Calculated properties

At the PBEsol level, tetragonal Bi1 Cu2 P1 S2 (space group I4/mmm) shows a conventional cell volume (Z = 2) of 242.5 Å³ and a volume per atom of 20.21 Å³.
According to r2SCAN+rVV10, monoclinic Cd2PtI8 (cadmium platinum iodide) (space group C2/m) has a conventional cell volume (Z = 2) of 844.4 Å³ and a volume per atom of 38.38 Å³.
At the r2SCAN level, hexagonal Hf2ZrO3 (hafnium zirconium oxide) (space group P-62m) shows a conventional cell volume of 75.24 Å³ and a number of formula units Z of 1.
According to PBEsol, tetragonal Rh2FeAl intermetallic (space group P4/mmm) has a conventional cell volume of 52.22 Å³, a number of formula units Z of 1 and a volume per atom of 13.05 Å³.
At the rVV10 level, cubic KOsCa2O6 (potassium osmium calcium oxide) (space group Fm-3m) shows a conventional cell volume of 603.3 Å³, a number of formula units Z of 4 and a volume per atom of 15.08 Å³.
According to r2SCAN+rVV10, tetragonal As2 Be4 Te1 (space group I-4m2) has a conventional cell volume (Z = 2) of 234.5 Å³.
According to r2SCAN, ilmenite-type MgGeO3 has a conventional cell volume (hexagonal axes, 30 atoms) of 291.0 Å³.
According to PW91, B1 ZrN has a conventional cell volume (8 atoms) of 97.67 Å³.
At the PBEsol level, Cu4TeSeS6 (space group P1) (remark: doubtful: it relaxed to a cell whose proportions differ from the given one's by over 8%) shows a conventional cell volume of 225.9 Å³, a number of formula units Z of 1 and a volume per atom of 18.83 Å³.
At the r2SCAN level, trigonal Cu2GaGe (copper gallium germanide) (space group P-3m1) shows a conventional cell volume (80 atoms) of 1222 Å³ and a volume per atom of 15.28 Å³.
At the PBE level, cubic perovskite CsPbF3 shows a conventional cell volume (Z = 1) of 119.8 Å³.
According to PBEsol, orthorhombic Mo2Au intermetallic (space group Fmmm) has a conventional cell volume (12 atoms) of 190.0 Å³ and a volume per atom of 15.83 Å³.
According to PET-OMat-S (machine-learned potential), orthorhombic YAlGe (yttrium aluminum germanide) (space group Cmcm) has a conventional cell volume of 245.6 Å³, a number of formula units Z of 4 and a volume per atom of 20.46 Å³.
According to r2SCAN, CaMg4Ge3 (space group P4/mmm) has a conventional cell volume (Z = 1) of 175.1 Å³.
At the PBE level, orthorhombic B1 N4 Sc1 Y2 (space group Pmm2) shows a conventional cell volume (Z = 1) of 112.1 Å³.
According to r2SCAN, trigonal AlGaN2 (aluminum gallium nitride) (space group P3m1) has a conventional cell volume of 105.9 Å³ and a number of formula units Z of 3.